Computed values

Compound	Space group	System	Method	Remark	Result
SnAu4Cu4	I4/m	-	DFT (r2SCAN)	-	cell volume per atom 15.8 Å3/atom
NiKSbO4	Cm	-	r²SCAN+U	-	compression modulus 76 GPa
CoMn	Pm-3m	+3.6% biaxial strain in the (110) plane, other dimensions held	MACE-MPA-0 (machine-learned potential)	-	lowest q = 0 optical phonon frequency ν_opt (minus sign if imaginary) 191.5 cm⁻¹
CaSiO3	Imma	-	DFT (r2SCAN)	-	minimum Si–O interatomic distance 1.79 angstrom; minimum Ca–O interatomic distance 2.38 angstrom
In4NiYb	Cmcm	-	DFT (r2SCAN)	-	Yb-5d N(E_F) per eV per Yb atom 0.34; Yb-4f N(E_F) per eV per Yb atom 0.81; Ni-3d N(E_F) per eV per Ni atom 0.36; In-5s N(E_F) per eV per In atom 0.056; In-5p N(E_F) per eV per In atom 0.23
Si	-	interstitial Ni (Ni_{i})	hybrid DFT (HSE06)	at or just beyond a band edge in HSE06	E(0/+) - E_VBM -0.02 eV; E_CBM - E(0/+) 1.16 eV
Pb7SnIr2	Cm	+1% biaxial strain in the (001) plane	PET-OMat-S (machine-learned potential)	-	E_strained − E_unstrained 1.510 meV/atom; average in-plane normal stress (+ tensile, − compressive) 0.860 GPa
MgCuO2	I41/amd	-	r²SCAN+U	-	cell volume per atom 9.7 Å3/atom